DFT results

- KGdSSe in R3m: MACE-MPA-0 (machine-learned potential) unit cell volume (hexagonal axes) 342.2 Å³, number of formula units Z 3, volume per atom 28.52 Å³
- Cl6 Na1 Te1 Tl1 in P-31c: r²SCAN+rVV10 unit cell volume (Z = 2) 549.9 Å³
- Co1 Sc5 in P-1: SevenNet-0 (machine-learned potential) unit cell volume 129.0 Å³, number of formula units Z 1
- As2 Ga1 In4 Sb3 in Cm: DFT (PBEsol) unit cell volume (20 atoms) 613.1 Å³, volume per atom 30.66 Å³
- Au2 Hg1 Sc1 Si2 in Amm2: rMS-RPBEl unit cell volume 219.3 Å³, number of formula units Z 2
- bismuth copper oxyselenide in P4/nmm: HSE06 hybrid DFT unit cell volume (8 atoms) 138.2 Å³, volume per atom 17.28 Å³
- zinc-blende gallium antimonide in F-43m: RPBE+D3 unit cell volume 236.4 Å³, number of formula units Z 4
- H1 I1 K2 Se1 in P2_1/m: r2SCAN meta-GGA unit cell volume (Z = 2) 332.8 Å³, volume per atom 33.28 Å³
- Rh5 Ta4 in I4/mmm: PET-OMat-S (machine-learned potential) unit cell volume (Z = 2) 284.3 Å³
- Se4 Si1 Y5 in I4/m: r2SCAN meta-GGA unit cell volume (Z = 2) 485.0 Å³, volume per atom 24.25 Å³
- Co4 Ga5 Os1 Ru2 in P4/mmm: r2SCAN meta-GGA unit cell volume 593.8 Å³, number of atoms in the cell 48, volume per atom 12.37 Å³
- Pd1 Si3 Zr3 in C2/m: DFT (PBEsol) unit cell volume (Z = 4) 474.3 Å³, volume per atom 16.94 Å³